DFT results

compound, space group, method, ΔHf [eV/atom]
Na₃AgPu₂Se₆, C2/m, r2SCAN+rVV10, -1.35